Computed values

r2SCAN+rVV10 shifted to the HSE06 gap predicts that C8H10K2O10 [P2_1/c] has an energy at which direct absorption first reaches 1 per micrometre of 6.36 eV, a calculated offset of the absorption onset above the band gap of 0.09 eV, an energy at which direct absorption first reaches 10 per micrometre of 7.01 eV, a coefficient of direct absorption for 589 nm light of 0.00 per μm and an ideal PCE at 0.5 μm absorber thickness (direct transitions only) of 0.0 %. r2SCAN+rVV10 shifted to the HSE06 gap predicts that C18H14N8 [P-1] has an energy at which direct absorption first reaches 1 per micrometre of 4.11 eV, a calculated offset of the absorption onset above the band gap of 0.00 eV, an energy at which direct absorption first reaches 10 per micrometre of 4.11 eV, a coefficient of direct absorption for 589 nm light of 0.00 per μm and an ideal PCE at 0.5 μm absorber thickness (direct transitions only) of 0.0 %. r2SCAN+U+rVV10 shifted to the HSE06 gap predicts that RbCoAlCl6 [C2] has an energy at which direct absorption first reaches 1 per micrometre of 4.44 eV, a calculated offset of the absorption onset above the band gap of 0.08 eV, an energy at which direct absorption first reaches 10 per micrometre of 5.83 eV, a coefficient of direct absorption for 589 nm light of 0.00 per μm and an ideal PCE at 0.5 μm absorber thickness (direct transitions only) of 0.0 %. r2SCAN shifted to the HSE06 gap predicts that RbAg2VO4 [I-42m] has an energy at which direct absorption first reaches 1 per micrometre of 2.93 eV, a calculated offset of the absorption onset above the band gap of 0.15 eV, an energy at which direct absorption first reaches 10 per micrometre of 3.76 eV, a coefficient of direct absorption for 589 nm light of 0.00 per μm and an ideal PCE at 0.5 μm absorber thickness (direct transitions only) of 4.9 %.